Calculated properties

CsTlC$_{4}$O$_{4}$ (#8) was studied in DD-r2SCANH with spin-orbit coupling, where its excess of the least direct gap over the band gap by DD-r2SCANH equals 0.19 eV.
Within DD-r2SCANH, CaAl$_{2}$O(BO$_{3}$)$_{2}$ (#167) is found to have an excess of the least direct gap over the band gap by DD-r2SCANH of 0.00 eV.
Within DD-r2SCANH, alpha-MgSO$_{4}$ is found to have an excess of the least direct gap over the band gap by DD-r2SCANH of 0.09 eV.
vacancy-ordered double perovskite Rb$_{2}$HfCl$_{6}$ (#225) was studied in DD-r2SCANH with spin-orbit coupling, where its excess of the least direct gap over the band gap by DD-r2SCANH equals 0.00 eV.
Within DD-r2SCANH with spin-orbit coupling, rhombohedral KIO3 (R3m) is found to have an excess of the least direct gap over the band gap by DD-r2SCANH of 0.00 eV.
Ca$_{2}$SiP$_{4}$ (#122) was studied in DD-r2SCANH, where its excess of the least direct gap over the band gap by DD-r2SCANH equals 0.00 eV.
CsRbZrF$_{6}$ (cesium rubidium zirconium fluoride) (#216) was studied in DD-r2SCANH with spin-orbit coupling, where its excess of the least direct gap over the band gap by DD-r2SCANH equals 0.00 eV.
Within DD-r2SCANH with spin-orbit coupling, AuAlS2 (R-3m) is found to have an excess of the least direct gap over the band gap by DD-r2SCANH of 0.39 eV.
GeSiO4 (I41md) was studied in DD-r2SCANH with spin-orbit coupling, where its excess of the least direct gap over the band gap by DD-r2SCANH equals 0.00 eV.
Within DD-r2SCANH, CsCl-type NH$_{4}$Cl (#215) is found to have an excess of the least direct gap over the band gap by DD-r2SCANH of 0.00 eV.
Within DD-r2SCANH with spin-orbit coupling, scheelite-type KTcO$_{4}$ is found to have an excess of the least direct gap over the band gap by DD-r2SCANH of 0.00 eV.
Tl$_{2}$HgSnSe$_{4}$ (thallium mercury tin selenide) (#121) was studied in DD-r2SCANH with spin-orbit coupling, where its excess of the least direct gap over the band gap by DD-r2SCANH equals 0.00 eV.
Within DD-r2SCANH, Li$_{2}$BeCl$_{4}$ (lithium beryllium chloride) (#82) is found to have an excess of the least direct gap over the band gap by DD-r2SCANH of 0.06 eV.
Within DD-r2SCANH with spin-orbit coupling, CdIBr (P63mc) is found to have an excess of the least direct gap over the band gap by DD-r2SCANH of 0.00 eV.
K$_{3}$TlF$_{4}$ (potassium thallium fluoride) (#139) was studied in DD-r2SCANH with spin-orbit coupling, where its excess of the least direct gap over the band gap by DD-r2SCANH equals 0.00 eV.
Within DD-r2SCANH with spin-orbit coupling, Li$_{3}$Ta$_{2}$VO$_{9}$ (lithium tantalum vanadium oxide) (#158) is found to have an excess of the least direct gap over the band gap by DD-r2SCANH of 0.10 eV.